{"formula": "HgGeSe", "sg": "P3m1", "xc": "HSE06 hybrid DFT", "density of electronic states g(E) within roughly 0.2 eV on either side of the Fermi level [states/eV per atom]": 0.112}
{"formula": "Zr3CuC", "sg": "Cmcm", "xc": "r2SCAN meta-GGA", "reflectivity for light of wavelength 450 nm [%]": 36, "reflectivity for light of wavelength 550 nm [%]": 47, "reflectivity for light of wavelength 633 nm [%]": 57, "reflectivity for light of wavelength 650 nm [%]": 59}
{"formula": "RuGe4P4", "sg": "P1", "xc": "r2SCAN meta-GGA", "energy above hull (E_hull) [meV/atom]": 34, "cohesive energy [eV per atom]": 4.19, "ρ [g/cc]": 5.24}
{"formula": "Cs2CdSn3Se8", "sg": "P2_12_12_1", "case": "Se vacancy (V_Se), Wyck. 4a, frac. coords. 0.03 0.87 0.46", "xc": "r²SCAN+rVV10 with HSE06 band edges", "remark": "further charges may be stable", "luminescence band width at 300 K for capture of an electron by the defect with charge +1 [eV]": 0.48}
{"formula": "ScNb5C6", "sg": "C2/m", "xc": "r2SCAN meta-GGA", "modulus of rigidity (G) [GPa]": 210, "Young modulus [GPa]": 508, "negative ratio of transverse to axial strain": 0.21, "ρ [g/cc]": 7.08, "bulk modulus [GPa]": 289, "A^U": 0.12}
{"formula": "Ti3In3Al2", "sg": "P-62m", "xc": "SevenNet-l3i5 (machine-learned potential)", "wavenumber of the lowest-lying optical phonon at the Brillouin zone centre (negative if imaginary) [cm⁻¹]": 75.68}
{"formula": "Cs2UBr5F", "sg": "Cm", "xc": "r²SCAN+U shifted to the HSE06 gap", "lowest photon energy with direct absorption coefficient α_dir ≥ 1 μm⁻¹ [eV]": 4.48, "calculated excess of the optical onset over the energy gap [eV]": 1.20, "lowest photon energy with direct absorption coefficient α_dir ≥ 10 μm⁻¹ [eV]": 5.27, "direct contribution to the absorption coefficient at 589 nm [per μm]": 0.00, "ideal solar cell efficiency for a 0.5 μm thick absorber with direct absorption only [%]": 0.6}
{"formula": "K2CoSe2", "sg": "Ibam", "xc": "r²SCAN+rVV10", "magnetic moment [Bohr magnetons per atom]": 0.0}
{"formula": "CaMg2", "sg": "Fd-3m", "xc": "r2SCAN meta-GGA", "ε_1 at 633 nm": -15, "imaginary part of the relative permittivity at 633 nm": 4.6}
{"formula": "Hf0.233Mg0.767Rh", "sg": "Pm-3m", "case": "random alloy", "xc": "r2SCAN meta-GGA", "mean atomic volume [Å^3/atom]": 15}
{"formula": "Ca2MnPt3", "sg": "R-3m", "xc": "r²SCAN + spin-orbit coupling", "magnetocrystalline anisotropy K [MJ/m³]": -5.47, "magnetocrystalline anisotropy energy [meV per magnetic atom]": -3.8}
{"formula": "hafnium zirconate", "sg": "I4_1/a", "xc": "r2SCAN meta-GGA", "Hf-site V_zz [×10²¹ V/m²]": 15.1, "(V_xx − V_yy)/V_zz at the Hf site": 0.00, "Hf quadrupolar coupling magnitude [MHz]": 1232, "highest-frequency Hf NQR line [MHz]": 264, "Zr-site V_zz [×10²¹ V/m²]": 6.11, "(V_xx − V_yy)/V_zz at the Zr site": 0.00}
{"formula": "HfPdSi", "sg": "Pnma", "case": "neutral Al interstitial, 24-atom cell", "xc": "optB88-vdW", "calculated energy gap between occupied and unoccupied states [eV]": 0.000}
{"formula": "Sr3NiGa3", "sg": "C2/m", "xc": "r2SCAN meta-GGA", "bulk modulus B_0 [GPa]": 36}
{"formula": "Sc4Zr", "sg": "I4/m", "xc": "r2SCAN meta-GGA", "magnon bandwidth W [meV]": 327}
{"formula": "film of Ba3As2O8(0001) on cubic ZrO2(111)", "xc": "r²SCAN+rVV10 with HSE06 band edges", "valence band offset ΔE_v (positive if lower in ZrO2) [eV]": 2.15, "conduction band offset ΔE_c (positive if lower in ZrO2) [eV]": 3.42}
{"formula": "Sr2Pt2In", "sg": "Immm", "xc": "r2SCAN meta-GGA", "remark": "metallic, and in good metals electrons carry most of the heat", "Wiedemann–Franz electronic thermal conductivity at 300 K [W/m-K]": 26, "K/G": 2.44, "longitudinal acoustic velocity [km/s]": 3.50, "v_t [km/s]": 1.80, "Debye-averaged speed of sound [km/s]": 2.01, "θ_D [K]": 205, "minimum phonon thermal conductivity [W/m-K]": 0.46}
{"formula": "Ba2Ag2SeTeCl2", "sg": "P4mm", "xc": "HSE06 hybrid DFT", "ρ [g/cc]": 5.641, "average nearest-neighbor distance [angstrom]": 2.958, "lattice parameter a [angstrom]": 4.737, "lattice parameter c [angstrom]": 10.07, "average Cl-site bond length (4 nearest neighbors) [angstrom]": 3.069}
{"formula": "Sr2AgN", "sg": "R3m", "xc": "r²SCAN+rVV10 shifted to the HSE06 gap", "calculated excess of the optical onset over the energy gap [eV]": 0.74, "lowest photon energy with direct absorption coefficient α_dir ≥ 10 μm⁻¹ [eV]": 1.05, "ideal solar cell efficiency for a 0.5 μm thick absorber with direct absorption only [%]": 1.7}
{"formula": "LaIn8Ga16Al7O48", "sg": "C2", "xc": "r²SCANh", "calculated band gap with SOC [eV]": 3.60, "ρ [g/cc]": 5.79, "decomposition energy (negative if stable) [meV/atom]": 67}
{"formula": "In4As2PSb", "sg": "I-4", "case": "under biaxial strain of +2% in the (001) plane, other dimensions fixed", "xc": "GFN1-xTB (tight binding)", "remark": "without LO-TO splitting", "highest-frequency Γ mode without LO–TO splitting [cm⁻¹]": 295}
{"formula": "SrCa2Ge", "sg": "Cmcm", "xc": "r2SCAN meta-GGA", "(V_xx − V_yy)/V_zz at the Ge site": 0.99}
{"formula": "SrAg2SiSe4", "sg": "I222", "xc": "r²SCAN + spin-orbit coupling", "remark": "The undoped crystal's own electrons and holes change the coefficient by 10 μV/K or more up to 10¹⁸ per cm³ at 900 K, and the second set's often at heavier doping and lower temperature too. Those values hang on the gap, and on giving electrons and holes the same relaxation time. r2SCAN usually makes a gap too narrow. HSE06 gives these bands a gap of 0.97 eV", "electrical conductivity per relaxation time σ/τ of the undoped material at 300 K [×10¹⁸ per Ω m s]": 2.5e-05, "electrical conductivity per relaxation time σ/τ of the undoped material at 600 K [×10¹⁸ per Ω m s]": 0.013, "electrical conductivity per relaxation time σ/τ of the undoped material at 900 K [×10¹⁸ per Ω m s]": 0.13}
{"formula": "LaFeNiP2", "sg": "I-4m2", "xc": "r2SCAN meta-GGA", "elastic constant C11 [GPa]": 224, "elastic constant C12 [GPa]": 48.0, "elastic constant C13 [GPa]": 81.6, "elastic constant C33 [GPa]": 120, "elastic constant C44 [GPa]": 57.6, "elastic constant C66 [GPa]": 61.8}